{"formula": "Ag2CdGeTe3S", "sg": "Cm", "case": "ordered Cm structure with 67% unlike-atom pairs", "xc": "TPSSh", "remark": "doubtful: it includes the strain energy of another functional's geometry", "E − E(P1 order, 67% unlike pairs) [meV atom⁻¹]": 7.283}